First-principles data

| formula | symmetry | system | method | remark | result |
|---|---|---|---|---|---|
| CuFeF₆ | R3̄, no. 148 | 300 K | r²SCAN+U | - | lattice thermal conductivity (a) 8.2 W/(m K); lattice thermal conductivity (b) 8.2 W/(m K); lattice thermal conductivity (c) 12 W/(m K) |
| I4/mmm ZrAl3(001) on I41/amd ThCl4(001) | - | - | r²SCAN+rVV10 with HSE06 band edges | this method failed a lab check: a barrier's change between two metals on one substrate | electron barrier 0.66 eV; hole barrier 4.41 eV |
| Cu₂CdGeTe₂Se₂ | C2, no. 5 | - | r²SCAN+rVV10 | - | hole mass (at 21° from the normal to the ab plane) 0.26 m_e; hole mass (along b) 0.53 m_e; hole mass (at 21° from a) 1.6 m_e |
| Fe₂C₇O₇S₂ | Pnma, no. 62 | - | r²SCAN+rVV10 | - | density 2.22 g/cm³; energy above competing phases 309 meV/atom; cohesive energy 5.66 eV/atom |
| ordered Mg₀.₅Zn₀.₅Se | Pmn2₁, no. 31 | Pr_Zn center | DFT-HSE06 | 4f levels left out | transition level above valence band (+1/0) 2.94 eV; transition level below conduction band (+1/0) 0.04 eV |
| La8Ir3Au3N | R-3m | - | DFT-r2SCAN | - | interband ε2 (3 eV) 11; interband ε2 (5 eV) 7.7 |
| Ba₆Mg₂₃ | Fm3̄m, no. 225 | - | DFT-r2SCAN | - | highest phonon frequency 250 cm-1; mean phonon frequency 145 cm-1; Debye temperature of the mean phonon frequency 278 K; widest phonon gap 18 cm-1; zero point energy 27.0 meV/atom; isochoric specific heat at 298 K 0.500 J/(g K) |
| Mn₃FePd₁₂ | P4/mmm, no. 123 | - | DFT-r2SCAN | - | plasma frequency 5.55 eV; rms Fermi velocity 4.72 ×10⁵ m/s; resistivity times mean free path 9.71 ×10⁻¹⁶ Ω m²; lowest plasma frequency 5.49 eV; highest plasma frequency 5.59 eV; resistivity times mean free path along best axis 9.45 ×10⁻¹⁶ Ω m² |
| Hf₂TiNi₄Ge₄ | Immm, no. 71 | under uniaxial strain of -0.8% in the [010] direction | DFT-PBEsol | - | theoretical band gap 0.0 eV |
| Sb₄N₆O | Pnnm, no. 58 | - | DFT-r2SCAN | - | theoretical smallest direct gap 1.520 eV |
| LiBiI₄ | P2/m, no. 10 | - | r²SCAN shifted to the HSE06 gap+SOC | - | refractive index at long wavelengths 2.59; electronic permittivity 6.71; refractive index at 589 nm 3.24; birefringence at long wavelengths 0.145; birefringence at 589 nm 0.362; onset of direct absorption at 1 per μm 1.84 eV |
| Li₂Ga₂GeS₆ | Fdd2, no. 43 | - | DFT-r2SCAN | - | bulk modulus 34 GPa |
| CaScCu2Ga2 | P-3m1 | - | DFT-PBEsol | - | elastic constant C33 102.1 GPa; elastic constant C44 32.42 GPa; Poisson's ratio (Hill average) 0.231; longitudinal speed of sound in a polycrystal 4.992 km/s; transverse speed of sound in a polycrystal 2.955 km/s; elastic Debye temperature 371.6 K |
| Cs₂CuMoS₄ | Fddd, no. 70 | - | DFT-HSE06 | - | theoretical least direct gap 1.21 eV |
| AlRhF6 | R-3 | at 300 K | DFT-r2SCAN | - | lattice thermal conductivity (a) 17 W/(m K); lattice thermal conductivity (b) 17 W/(m K); lattice thermal conductivity (c) 25 W/(m K) |
| FeMoO₃ | R3̄, no. 148 | - | r²SCAN+U | - | formation energy -1.8 eV per atom |
| Na2CoS2 | Ibam | - | DFT-r2SCAN | without LO-TO splitting | highest zone-center phonon frequency 326 cm⁻¹ |
| K₂AlInSb₂ | P2₁/m, no. 11 | superlattice, 4/4 stacking | DFT-PBEsol | - | volume 34 Å³ per atom |
| LiCaGaN₂ | P2₁/c, no. 14 | - | DFT-r2SCAN | - | mean Bader basin volume (Li) 3.0 Å³; mean Bader basin volume (Ca) 11.8 Å³; mean Bader basin volume (Ga) 10.2 Å³; mean Bader basin volume (N) 16.8 Å³ |
| Ba₂TiSe₄ | P2₁/m, no. 11 | - | r²SCAN+rVV10 shifted to the HSE06 gap | - | theoretical onset above band gap 0.12 eV; onset of direct absorption at 10 per μm 3.06 eV; direct absorption at 589 nm 0.00 per μm; efficiency of an ideal solar cell 0.5 μm thick by direct absorption 6.7 % |
| InS | R3m, no. 160 | p-type carriers | HSE06+SOC | - | highest power factor over relaxation time (300 K) 6.6 ×10¹⁰ W/(m K² s); highest power factor over relaxation time (600 K) 16 ×10¹⁰ W/(m K² s); highest power factor over relaxation time (900 K) 26 ×10¹⁰ W/(m K² s) |
| V₆PtIn | Pm3̄, no. 200 | - | DFT-r2SCAN | - | volume 14 Å³ per atom |
| Zr₂GaC | R3̄m, no. 166 | (101̄1) face, terminated by Zr over C | DFT-r2SCAN | - | work function 3.0 eV |
| Fe2VAl | Fm-3m | at 600 K | DFT-r2SCAN | - | frequency below which heat is carried (50%) 204 cm-1; frequency below which heat is carried (90%) 306 cm-1 |